Calculated properties

SevenNet-l3i5 (machine-learned potential) predicts that orthorhombic HfZr2TiN4 [Pmmm] has a lowest optical phonon at the zone centre (negative if imaginary) of 91.21 cm⁻¹.